DFT results

orthorhombic BiMg5Sb2 (Immm)
functional: r2SCAN+rVV10
cell volume V: 402.1 Å³
number of atoms in the cell: 16